compound; space group; functional; conventional cell volume [Å³]; number of atoms in the cell
Nb₅Mo₄; I4/mmm; r²SCAN; 302.6; 18